{"formula": "CaInZnSi₂", "sg": "I4̄m2", "xc": "WC", "mean density of states in a window of roughly ±0.2 eV centred on EF [states/eV per atom]": 0.326}